First-principles data

Within DFT-PBE, NbTi3O8 in C2/m is found to have a unit cell volume of 265.1 Å³, a number of formula units Z of 2 and a volume per atom of 11.05 Å³.

Within DFT-r2SCAN, SrBiO3 in R3 is found to have a unit cell volume (hexagonal axes) of 486.6 Å³ and a number of atoms in the cell of 30.